C$_{6}$H$_{8}$Ag$_{2}$N$_{4}$O$_{6}$S (space group P$\bar{1}$, no. 2) by r2SCAN+rVV10 -> elastic constant (C45) -1.1 GPa, elastic constant (C46) -0.8 GPa, elastic constant (C56) 3.9 GPa
Zr$_{2}$Ru$_{3}$In (space group P4/mmm, no. 123) by r2SCAN meta-GGA -> elastic constant (C11) 336 GPa, elastic constant (C12) 120 GPa, elastic constant (C13) 116 GPa, elastic constant (C33) 318 GPa, elastic constant (C44) 71.9 GPa, elastic constant (C66) 90.6 GPa
FePt$_{5}$ (space group Cmmm, no. 65) by r2SCAN meta-GGA -> elastic constant (C44) 110 GPa, elastic constant (C55) 122 GPa, elastic constant (C66) 113 GPa
C$_{11}$H$_{12}$O$_{6}$ (space group P$\bar{1}$, no. 2) by r2SCAN+rVV10 -> elastic constant (C44) 6.5 GPa, elastic constant (C55) 9.5 GPa, elastic constant (C66) 4.3 GPa, elastic constant (C14) 2.1 GPa, elastic constant (C15) -4.3 GPa, elastic constant (C16) -3.4 GPa
Ag$_{4}$SF (space group P$\bar{1}$, no. 2) by r2SCAN meta-GGA -> elastic constant (C45) -4.8 GPa, elastic constant (C46) -4.0 GPa, elastic constant (C56) 3.3 GPa
angelellite (Fe4O3(AsO4)2) (space group P-1) by r2SCAN+U -> elastic constant (C11) 224 GPa, elastic constant (C12) 92.9 GPa, elastic constant (C13) 85.7 GPa, elastic constant (C22) 275 GPa, elastic constant (C23) 81.5 GPa, elastic constant (C33) 192 GPa
LaZn$_{2}$ (space group Imma, no. 74) by r2SCAN meta-GGA -> elastic constant (C11) 113 GPa, elastic constant (C12) 34.6 GPa, elastic constant (C13) 34.4 GPa, elastic constant (C22) 94.9 GPa, elastic constant (C23) 48.7 GPa, elastic constant (C33) 49.1 GPa
KCr(PO4)F (space group Pna21) by r2SCAN+U -> elastic constant (C11) 170 GPa, elastic constant (C12) 33.0 GPa, elastic constant (C13) 45.2 GPa, elastic constant (C22) 177 GPa, elastic constant (C23) 51.9 GPa, elastic constant (C33) 177 GPa